Calculated properties

Task: estimate the DFT-r2SCAN result for NbNiPt$_{2}$ (Pmmn).
Answer: unit-cell volume 116.2 Å³, number of atoms in the cell 8 and volume per atom 14.52 Å³

Task: estimate the DFT-r2SCAN result for MnFe$_{11}$Co$_{4}$Pd$_{2}$Ni$_{2}$ (I4mm).
Answer: unit-cell volume (Z = 2) 483.1 Å³

Task: estimate the HSE06+D3 result for 4H-SnS2 (P63mc).
Answer: unit-cell volume 130.9 Å³, number of formula units Z 2 and volume per atom 21.82 Å³

Task: estimate the DFT-r2SCAN result for Sc$_{6}$VO$_{12}$ (R-3).
Answer: unit-cell volume (hexagonal axes) 628.1 Å³ and number of atoms in the cell 57

Q: What does DFT-r2SCAN give for VRu (P4/nmm)?
A: The unit-cell volume is 53.70 Å³ and the number of formula units Z is 2.

Q: What does r²SCAN+rVV10 give for ZnH$_{2}$Se$_{2}$O$_{8}$ (P2$_{1}$/c)?
A: The unit-cell volume (Z = 2) is 306.5 Å³ and the volume per atom is 11.79 Å³.

Task: estimate the DFT-PBE result for Y$_{4}$GaAlSb$_{6}$ (Pm).
Answer: unit-cell volume 364.7 Å³ and number of atoms in the cell 12

Q: What does DFT-r2SCAN give for PuAsOSe$_{2}$ (Pccm)?
A: The unit-cell volume (Z = 4) is 427.2 Å³ and the volume per atom is 21.36 Å³.

Q: What does DFT-PBE give for Cs$_{3}$Bi (tricesium bismuthide) (Fm-3m)?
A: The unit-cell volume (16 atoms) is 859.5 Å³.

Q: What does r²SCAN+rVV10 give for Ca$_{7}$Zn$_{4}$Ga$_{4}$ (P-43m)?
A: The unit-cell volume (15 atoms) is 366.1 Å³.

Q: What does DFT-r2SCAN give for FeIr$_{4}$CuGa$_{2}$ (P4/mmm)?
A: The unit-cell volume (8 atoms) is 107.8 Å³ and the volume per atom is 13.47 Å³.

Q: What does PET-OMAD-S (machine-learned potential) give for NbAg (Pm-3m)?
A: The unit-cell volume is 34.82 Å³, the number of atoms in the cell is 2 and the volume per atom is 17.41 Å³.

Q: What does r²SCAN+rVV10 give for In3TeS2 (C2/m)?
A: The unit-cell volume is 721.2 Å³ and the number of formula units Z is 4.

Task: estimate the vdW-DF3-opt2 result for Bi$_{2}$Se$_{3}$ (dibismuth triselenide) (P-31c).
Answer: unit-cell volume 2117 Å³ and number of formula units Z 14

Q: What does rVV10 give for In2AlGaS2Se2 (Pm)?
A: The unit-cell volume (8 atoms) is 211.4 Å³.

Q: What does r²SCAN+rVV10 give for Bi$_{2}$CuAlS$_{5}$ (Immm)?
A: The unit-cell volume is 413.5 Å³, the number of atoms in the cell is 18 and the volume per atom is 22.97 Å³.